Task: estimate the r²SCAN+rVV10 result for 3R-NbSe2 (space group R3m).
Answer: niobium 4d occupation number per atom 4.1, selenium 4p occupation number per atom 4.3 and occupied Se 4p band center relative to the Fermi level -3.04 eV

Q: What does r2SCAN give for Sc₆As₃P₂Se (space group C2/m)?
A: The scandium 3d occupation number per atom is 1.8, the occupied Sc 3d band center relative to the Fermi level is -3.06 eV, the arsenic 4s occupation number per atom is 1.6, the occupied As 4s band center relative to the Fermi level is -11.16 eV, the arsenic 4p occupation number per atom is 4.1 and the occupied As 4p band center relative to the Fermi level is -3.02 eV.

Task: estimate the r2SCAN result for GaAuRb₂H₆ (space group Cm).
Answer: rubidium 4p occupation number per atom 6.0, centroid of the occupied Rb 4p PDOS (E_VBM = 0) -9.90 eV, gold 5d occupation number per atom 9.7, centroid of the occupied Au 5d PDOS (E_VBM = 0) -1.52 eV, gallium 4s occupation number per atom 0.9 and centroid of the occupied Ga 4s PDOS (E_VBM = 0) -6.07 eV

Task: estimate the r²SCAN+rVV10 result for Cs₂SbH (space group Pnma).
Answer: cesium 5p occupation number per atom 6.0, centroid of the occupied Cs 5p PDOS (E_VBM = 0) -9.38 eV, antimony 5s occupation number per atom 1.7, centroid of the occupied Sb 5s PDOS (E_VBM = 0) -7.79 eV, antimony 5p occupation number per atom 4.3 and centroid of the occupied Sb 5p PDOS (E_VBM = 0) -0.81 eV

Q: What does r²SCAN+U+rVV10 give for TcCu₂KBr₈ (space group P1̄)?
A: The potassium 3p occupation number per atom is 6.0, the centroid of the occupied K 3p PDOS (E_VBM = 0) is -12.74 eV, the copper 3d occupation number per atom is 9.7, the centroid of the occupied Cu 3d PDOS (E_VBM = 0) is -2.53 eV, the technetium 4d occupation number per atom is 5.3 and the centroid of the occupied Tc 4d PDOS (E_VBM = 0) is -2.94 eV.

Task: estimate the r2SCAN result for Pd₉CrTe₂ (space group P4/mmm).
Answer: chromium 3d occupation number per atom 4.8, occupied Cr 3d band center relative to the Fermi level -1.57 eV, palladium 4d occupation number per atom 9.3, occupied Pd 4d band center relative to the Fermi level -2.73 eV, tellurium 5s occupation number per atom 1.8 and occupied Te 5s band center relative to the Fermi level -12.43 eV

Q: What does r2SCAN give for Al₂PbSb₂O₇ (space group R32)?
A: The lead 6s occupation number per atom is 1.9, the centroid of the occupied Pb 6s PDOS (E_VBM = 0) is -5.75 eV, the lead 6p occupation number per atom is 0.8, the centroid of the occupied Pb 6p PDOS (E_VBM = 0) is -3.38 eV, the aluminum 3p occupation number per atom is 0.7 and the centroid of the occupied Al 3p PDOS (E_VBM = 0) is -3.97 eV.

Q: What does r2SCAN give for MoCu4 (space group I4/mmm)?
A: The molybdenum 4d occupation number per atom is 5.4, the occupied Mo 4d band center relative to the Fermi level is -2.78 eV, the copper 3d occupation number per atom is 9.8 and the occupied Cu 3d band center relative to the Fermi level is -3.12 eV.

Q: What does r2SCAN give for PrFeSi (space group P4/nmm)?
A: The praseodymium 5d occupation number per atom is 2.4, the occupied Pr 5d band center relative to the Fermi level is -2.09 eV, the iron 3d occupation number per atom is 6.8, the occupied Fe 3d band center relative to the Fermi level is -2.55 eV, the silicon 3p occupation number per atom is 3.1 and the occupied Si 3p band center relative to the Fermi level is -2.86 eV.

Q: What does r2SCAN give for Np₂Ce₂N₇ (space group Fd3̄m)?
A: The cerium 5d occupation number per atom is 1.6, the centroid of the occupied Ce 5d PDOS (E_VBM = 0) is -2.71 eV, the cerium 4f occupation number per atom is 1.0, the centroid of the occupied Ce 4f PDOS (E_VBM = 0) is -1.05 eV, the neptunium 6d occupation number per atom is 1.9 and the centroid of the occupied Np 6d PDOS (E_VBM = 0) is -3.48 eV.

Q: What does r²SCAN+rVV10 give for Sn₃ULi₂Se₆ (space group C2/m)?
A: The uranium 6d occupation number per atom is 2.4, the uranium 5f occupation number per atom is 2.9, the centroid of the occupied U 5f PDOS (E_VBM = 0) is -1.00 eV, the tin 5s occupation number per atom is 1.9, the centroid of the occupied Sn 5s PDOS (E_VBM = 0) is -6.01 eV and the tin 5p occupation number per atom is 1.6.

Task: estimate the r2SCAN result for GaPdAc (space group P6̄m2).
Answer: actinium 6d occupation number per atom 2.0, occupied Ac 6d band center relative to the Fermi level -2.62 eV, actinium 5f occupation number per atom 0.4, occupied Ac 5f band center relative to the Fermi level -2.44 eV, palladium 4d occupation number per atom 9.2 and occupied Pd 4d band center relative to the Fermi level -3.20 eV

Q: What does r²SCAN+U give for MnP₂O₆ (space group C2/c)?
A: The manganese 3d occupation number per atom is 5.1, the centroid of the occupied Mn 3d PDOS (E_VBM = 0) is -1.83 eV, the phosphorus 3p occupation number per atom is 1.1, the centroid of the occupied P 3p PDOS (E_VBM = 0) is -7.01 eV, the oxygen 2p occupation number per atom is 5.0 and the centroid of the occupied O 2p PDOS (E_VBM = 0) is -4.39 eV.

Q: What does r2SCAN give for Ru₂Y₅ (space group C2/c)?
A: The yttrium 4d occupation number per atom is 1.9, the occupied Y 4d band center relative to the Fermi level is -1.72 eV, the ruthenium 4d occupation number per atom is 7.6 and the occupied Ru 4d band center relative to the Fermi level is -1.98 eV.

Q: What does r²SCAN+rVV10 give for RhNiSb₆ (space group C2/m)?
A: The antimony 5p occupation number per atom is 3.2 and the occupied Sb 5p band center relative to the Fermi level is -3.65 eV.

Q: What does r2SCAN give for CrNi₂Se₄ (space group Imma)?
A: The nickel 3d occupation number per atom is 8.6, the occupied Ni 3d band center relative to the Fermi level is -2.30 eV, the chromium 3d occupation number per atom is 4.8, the occupied Cr 3d band center relative to the Fermi level is -2.32 eV, the selenium 4p occupation number per atom is 4.6 and the occupied Se 4p band center relative to the Fermi level is -3.56 eV.